First-principles data

formula  space group  system  method  remark  HSE06 electron DOS mass [mₑ]
MnFeSnSb2(PO4)6  R3  carriers: electrons  HSE06 with spin-orbit coupling where it matters, at 300 K  without spin-orbit coupling  0.45